First-principles data

r2SCAN+D3(BJ) gives TaMoReS6 [Cm] a unit-cell volume (18 atoms) of 326.1 Å³ and a volume per atom of 18.12 Å³.
DFT (PBEsol) predicts that La$_2$Te$_3$ [R$\bar{3}$c] has a unit-cell volume (hexagonal axes, 30 atoms) of 1195 Å³.